{"formula": "TaFePtPd", "sg": "I-4m2", "xc": "LDA", "remark": "another spin order may be lower", "net moment per formula unit [μB]": 1.61}
{"formula": "Ca4SnTe5", "sg": "R-3m", "xc": "r2SCAN+rVV10", "net moment per formula unit [μB]": 0.00}
{"formula": "CsScMnF₆", "sg": "Imma", "xc": "PBE+U", "net moment per formula unit [μB]": 0.00}
{"formula": "Ni₂Ir", "sg": "Immm", "xc": "r²SCAN", "net moment per formula unit [μB]": 2.4}